Calculated properties

- 1T''-niobium ditelluride, ε_[010] = +2.25%, uniaxial: DFT-r2SCAN maximum first-shell bond length around niobium 2.929 Å, average strain perpendicular to the loading direction -0.648 %